First-principles data

Compound  Symmetry  System  Method  Work of adhesion to MgO(001) by r2SCAN+rVV10 [J/m²]
Th₃Ge₂  P4/mbm  partner: MgO(001), face: (0 0 1)  r²SCAN+rVV10  0.74